r²SCAN run on Ba2ReN3 (space group Cmce) finished: total magnetic moment per formula unit = 0.00 μB
PW91 run on FeNi (space group Pm-3m) finished: total spin moment per formula unit = 3.57 μB
r²SCAN+U run on NaVO(AsO4) (space group P2_1/c) finished: total magnetic moment per formula unit = 0.00 μB
r²SCAN+rVV10 run on valentinite (Sb2O3) finished: net magnetic moment = 0.00 μB/formula unit
HSE06 run on GdAg2Si2 (space group I4/mmm) finished: total moment μ_tot = 0.00 μB per formula unit
PBEsol run on CaCrF6 (space group R-3m) (remark: another spin order may be lower) finished: total magnetic moment = 2.0 μB/formula unit
r²SCAN run on NbMoGeAs3 (space group Cm) finished: magnetic moment = 0.00 μB/formula unit
PBE run on Hf2ZrVTiN5 (space group Imm2) (remark: another spin order may be lower) finished: M_tot per f.u. = 1.17 Bohr magnetons
rev-vdW-DF2 run on Au4I3Cl (space group Pmm2) finished: net moment = 0.00 μB/formula unit
vdW-DF3-opt2 run on Heusler-type Mn3Si (remark: in its own antiferromagnetic order) finished: magnetic moment = 0.00 μB/formula unit
AM05 run on CoPt (space group Pm-3m) (remark: another spin order may be lower) finished: total moment μ_tot = 2.26 μB per formula unit
r²SCAN run on RuCo3Ni (space group Imm2) finished: net magnetic moment = 0.00 μB per formula unit
r²SCAN+rVV10 run on CeAc2O4F2 (space group P-3m1) finished: total spin moment = 0.00 μB per formula unit
r²SCAN run on KBa2PCl2 (space group P63/mmc) finished: total spin moment = 0.00 μB/formula unit
r²SCAN run on Mn3CuPo4 (space group I-42m) finished: total magnetic moment per formula unit = 14.0 μB
r²SCAN run on As2O3 (space group R-3c) finished: total magnetic moment = 0.00 μB per formula unit
PBEsol run on Ti2Ag2N (space group P-3m1) finished: magnetic moment per formula unit = 0.00 μB
r²SCAN+rVV10 run on SrScF5 (space group Immm) finished: net magnetic moment = 0.00 μB/formula unit
optB86b-vdW run on VFeAs2 (space group Pmc21) (remark: other calculations of this phase find no net moment) finished: total magnetic moment = 1.75 μB/formula unit
r²SCAN run on TaCo6Zn5 (space group Cmmm) finished: total magnetic moment per formula unit = 0.00 μB
r²SCAN+rVV10 run on Al2Te3 (space group Cc) finished: magnetic moment per formula unit = 0.00 μB
HSE06 run on Rb2Zn2BeSe4 (space group Ibam) finished: total spin moment per formula unit = 0.00 μB
optB88-vdW+SOC run on LiRuF6 (space group P312) (remark: another spin order may be lower) finished: total magnetic moment = 2.99 μB per formula unit
HSE06 run on CsInF4 (space group P4/mmm) finished: net moment = 0.00 μB/formula unit
HSE06 run on SrTeO3 (space group P2_1/c) finished: net moment = 0.00 μB/formula unit
r²SCAN run on LiCo3CrS5 (space group R-3m) finished: net moment per formula unit = 0.00 μB
r²SCAN+U run on Ba2MnNbO6 (space group I4/mmm) finished: total spin moment = 0.00 μB per formula unit
r²SCAN run on WRe3Se5Te3 (space group P3m1) (remark: another spin order may be lower) finished: total spin moment per formula unit = 2.78 μB
LDA run on Fe2IrPd3Ni2 (space group Pmmm) (remark: doubtful; another spin order may be lower) finished: magnetic moment = 8.32 μB per formula unit
HSE06 run on MgGeP2 (space group P-4m2) finished: net magnetic moment = 0.00 μB per formula unit
r²SCAN run on ScCo2As (space group Fm-3m) finished: total moment μ_tot = 2.0 μB per formula unit
r²SCAN+D3(BJ)-ATM run on Zn2VO4 (space group Fd-3m) (remark: another spin order may be lower) finished: total spin moment = 1.00 μB/formula unit